Simulation summary

We ran r²SCAN+rVV10 on monoclinic C₁₂H₂₄N₂O₂ (No. 14) and found that its H–O nearest-neighbor distance is 1.01 Å, its H–N nearest-neighbor distance is 1.02 Å and its C–H nearest-neighbor distance is 1.09 Å. When orthorhombic Fe₅Ni₆Ga (No. 71) is calculated with r²SCAN, the d(log moment)/d(log volume) is 0.60 and the bulk modulus B is 185 GPa. We ran r²SCAN on tetragonal BaPdCuSb₂ (No. 129) and found that its Cu–Sb nearest-neighbor distance is 2.71 Å, its Pd–Sb nearest-neighbor distance is 2.71 Å and its Ba–Cu nearest-neighbor distance is 3.52 Å. Experimentally, CuO (monoclinic, C2/c) has a hole mass of 0.5 m_e (polycrystal, 4.2 K, polaron mass, photoexcited holes, 35 GHz, cyclotron resonance). When tetragonal copper(II) oxide (No. 87) is calculated with r²SCAN, the DOS effective mass md* of the conduction band is 1.9 m_0, the effective DOS Nc (T = 300 K) is 6.6e+19 cm⁻³, the energy difference from the first conduction band to the next with the same spin is 0.68 eV, the valence-band hole effective mass is 1.8 m_0, the effective hole mass for density of states calculations is 3.8 m_0 and the Nv at 300 K is 1.9e+20 cm⁻³. We ran HSE on CoRhAs2 (P21/m) and found that its largest unsigned sphere-projected magnetic moment among cobalt sites is 1.32 μB. We ran r²SCAN+U on orthorhombic Ca₂FeO₄ (No. 55) and found that its g(EF) is 0.029 per eV per atom. We ran r²SCAN with HSE06 band edges on a terbium-site vacancy in tetragonal TbSF (No. 129) (remark: further charges may be stable) and found that its ZPL position for electron capture by a center of charge -2 is 1.02 eV, its reorganization energy for electron capture by the q = -2 defect is 0.60 eV, its average vibrational quantum for electron capture by a centre of charge -2 is 31 meV, its lower bound on the Huang–Rhys factor S for electron capture in charge state -2 is 19.2 and its classical barrier for nonradiative electron capture in the -2 charge state is 0.07 eV. We ran r²SCAN on monoclinic Y₄AsP₂S (No. 10) and found that its plasma energy ħω_p is 4.0 eV, its Fermi velocity vF (rms) is 0.82 ×10⁶ m/s, its spin-summed Fermi-level DOS is 0.21 per eV per atom, its electron–phonon mass-enhancement parameter λ is 0.19, its electron-phonon coupling parameter for transport is 0.23 and its phonon energy at 50% of the integrated transport EPC strength λtr is 22 meV. We ran GGA-PBEsol on monoclinic CoPdPt₂Cu₁₀ (No. 6) and found that its density of electronic states g(E) within roughly 0.4 eV on either side of the Fermi level is 0.501 states/eV per atom, its spin polarisation near the Fermi level is -29.61 %, its largest on-site spin moment is 1.615 μB and its ΔH_mix relative to CoPtCu₅ (R3m) and PdPtCu₅ (R3m) is 4.379 meV atom⁻¹. We ran r²SCAN on tetragonal Y₂Pt₂Bi (No. 127) and found that its plasma energy ħω_p is 4.72 eV, its rms band velocity at the Fermi level is 6.51 ×10⁵ m/s, its figure of merit ρ0λ is 15.8 ×10⁻¹⁶ Ω m², its minimum plasma energy ħω_p is 3.66 eV, its Drude plasma energy (maximum over directions) is 6.34 eV and its resistivity–mean free path product along the best axis is 9.76 ×10⁻¹⁶ Ω m². We ran r²SCAN on monoclinic CaMgAg₂Sb₂ (No. 6) and found that its ρλ product along the least favorable axis is 366 ×10⁻¹⁶ Ω m². When monoclinic K₂CeAcSe₄ (No. 10) is calculated with r²SCAN+rVV10, the electric field gradient Vzz at Ac is 11.0 ×10²¹ V/m² and the EFG asymmetry (Ac) is 0.36. When orthorhombic Sr₂PdRhN₂ (No. 47) is calculated with r²SCAN, the mean atomic volume is 18.6 Å3/atom. We ran r²SCAN+rVV10 on tetragonal Ca₂LaBiN (No. 123) and found that its g(EF) is 0.45 per eV per atom. When monoclinic YAg₂SnCl₈ (No. 10) is calculated with r²SCAN+rVV10, the Ag 4d orbital occupancy per atom is 9.9, the silver 4d band centre (filled states only, Fermi level at zero) is -2.60 eV, the Y 4d orbital occupancy per atom is 1.6, the Sn 5s orbital occupancy per atom is 1.6, the tin 5s band centre (filled states only, Fermi level at zero) is -6.02 eV and the Sn 5p orbital occupancy per atom is 1.5. We ran r²SCAN+U on graftonite-type manganous phosphate and found that its stiffness coefficient c44 is 34.1 GPa, its stiffness coefficient c55 is 40.5 GPa, its stiffness coefficient c66 is 48.5 GPa, its stiffness coefficient c15 is -1.7 GPa, its stiffness coefficient c25 is -2.5 GPa and its stiffness coefficient c35 is -2.3 GPa.